| Crystal | Symmetry | Method | Theoretical bandgap [eV] |
|---|---|---|---|
| FeCo3B4 | Pm | DFT-PBEsol | 0.0 |